Ni3ZnGa3 (space group Ia-3d); r²SCAN; energy above hull: 0.0 meV/atom; cohesive energy: 3.81 eV/atom; states at Fermi level: 0.33 per eV per atom; unenhanced Sommerfeld coefficient: 5.46 mJ/(mol K²); density: 8.25 g/cm³; vs lab value: density = 8.01 g/cm³ (Ga4Ni3 type, X-ray diffraction)
HfCoAl₂ (space group Cmcm); r²SCAN; energy above hull: 20 meV/atom; cohesive energy: 5.08 eV/atom; states at Fermi level: 0.45 per eV per atom; unenhanced Sommerfeld coefficient: 4.24 mJ/(mol K²); density: 7.93 g/cm³; formation energy with spin-orbit coupling: -0.516 eV/atom
TiP₂ (space group P4/nmm); r²SCAN; energy above hull: 46 meV/atom; cohesive energy: 4.66 eV/atom; states at Fermi level: 0.40 per eV per atom; unenhanced Sommerfeld coefficient: 2.85 mJ/(mol K²); density: 4.26 g/cm³; vs lab value: TiP2 (phase not stated): density = 4.272 g/cm³ (X-ray)
Cr₃Pd₇ (space group C2/m); r²SCAN; energy above hull: 1 meV/atom; cohesive energy: 4.08 eV/atom; states at Fermi level: 1.07 per eV per atom; unenhanced Sommerfeld coefficient: 25.2 mJ/(mol K²); density: 10.14 g/cm³
Fe₃GaSn₂ (space group P6/mmm); r²SCAN; energy above hull: 86 meV/atom; cohesive energy: 3.89 eV/atom; states at Fermi level: 0.31 per eV per atom; unenhanced Sommerfeld coefficient: 4.38 mJ/(mol K²); density: 7.66 g/cm³; formation energy with spin-orbit coupling: 0.003 eV/atom
Pd₃Au₃In₂ (space group Pmmm); r²SCAN; energy above hull: 1 meV/atom; cohesive energy: 3.81 eV/atom; states at Fermi level: 0.34 per eV per atom; unenhanced Sommerfeld coefficient: 6.32 mJ/(mol K²); density: 13.9 g/cm³; formation energy with spin-orbit coupling: -0.397 eV/atom
Co₂Al (space group P3̄m1); r²SCAN; energy above hull: 36 meV/atom; cohesive energy: 4.67 eV/atom; states at Fermi level: 0.43 per eV per atom; unenhanced Sommerfeld coefficient: 3.06 mJ/(mol K²); density: 7.00 g/cm³
ScNbZn4 (space group F-43m); r²SCAN; energy above hull: 56 meV/atom; cohesive energy: 2.99 eV/atom; states at Fermi level: 0.32 per eV per atom; unenhanced Sommerfeld coefficient: 4.56 mJ/(mol K²); density: 7.01 g/cm³
HfNb₂Pd₉ (space group I4/mmm); r²SCAN; energy above hull: 22 meV/atom; cohesive energy: 5.24 eV/atom; states at Fermi level: 0.36 per eV per atom; unenhanced Sommerfeld coefficient: 10.3 mJ/(mol K²); density: 11.83 g/cm³; formation energy with spin-orbit coupling: -0.565 eV/atom
Ta₄Nb₃Cr (space group P4/mmm); r²SCAN; energy above hull: 60 meV/atom; cohesive energy: 6.77 eV/atom; states at Fermi level: 1.18 per eV per atom; unenhanced Sommerfeld coefficient: 22.24 mJ/(mol K²); density: 12.68 g/cm³; formation energy with spin-orbit coupling: 0.051 eV/atom
Na₂PuAgSb₂ (space group Pmc2₁); r2SCAN+rVV10; energy above hull: 9 meV/atom; cohesive energy: 3.05 eV/atom; states at Fermi level: 0.23 per eV per atom; unenhanced Sommerfeld coefficient: 3.24 mJ/(mol K²); density: 6.77 g/cm³; formation energy with spin-orbit coupling: -0.584 eV/atom
Ca3Ag2Zn (space group P4/mmm); r²SCAN; energy above hull: 37 meV/atom; cohesive energy: 2.50 eV/atom; states at Fermi level: 0.79 per eV per atom; unenhanced Sommerfeld coefficient: 11.16 mJ/(mol K²); density: 4.48 g/cm³
Zr5CoBi3 (space group P63/mcm); r²SCAN; energy above hull: 0.0 meV/atom; cohesive energy: 4.90 eV/atom; states at Fermi level: 0.64 per eV per atom; unenhanced Sommerfeld coefficient: 13.68 mJ/(mol K²); density: 9.61 g/cm³; formation energy with spin-orbit coupling: -0.417 eV/atom
BaCuN (space group C2/c); r²SCAN; energy above hull: 0.0 meV/atom; cohesive energy: 4.06 eV/atom; states at Fermi level: 0.02 per eV per atom; unenhanced Sommerfeld coefficient: 0.18 mJ/(mol K²); density: 5.76 g/cm³
Ba2Pd3Ag (space group R-3m); r²SCAN; energy above hull: 39 meV/atom; cohesive energy: 3.73 eV/atom; states at Fermi level: 0.57 per eV per atom; unenhanced Sommerfeld coefficient: 8.10 mJ/(mol K²); density: 8.67 g/cm³
Zr₄C₃O (space group Cmmm); r²SCAN; energy above hull: 6 meV/atom; cohesive energy: 7.58 eV/atom; states at Fermi level: 0.22 per eV per atom; unenhanced Sommerfeld coefficient: 4.24 mJ/(mol K²); density: 6.75 g/cm³